Formula; Space group; Method; Remark; Result
Ca7Mg; I4/mmm; DFT-r2SCAN; -; "volume-specific absorption cross-section σ_abs/V of a small sphere in H₂O (400–700 nm) 77 μm²/μm³; volume-specific absorption cross-section σ_abs/V of a small sphere in H₂O (700–1350 nm) 5.3 μm²/μm³"
MgHgCdTe3; P3m1; GLLB-SC; -; hole eff. mass (directional harmonic avg.) 0.195 m₀
Bi₅ZrY₃; P6₃/mcm; r2SCAN+rVV10; -; "unscreened Drude plasma energy 3.16 eV; minimum unscreened ħω_p over polarizations 1.92 eV; lowest volume plasmon energy Ep 15.07 eV; solar absorptance of an opaque sample 44 %; T_lum (film thickness 10 nm) 18 %; width of the hyperbolic frequency range 0.05 eV"
amorphous HfO₂–Al₂O₃ (90.1 mol% HfO₂, 9.9 mol% Al₂O₃); -; r2SCAN+rVV10; a learned potential made the glass; "mean Z*_Al 3.06 e; mean Z*_Hf 4.93 e; mean Z*_O -2.41 e"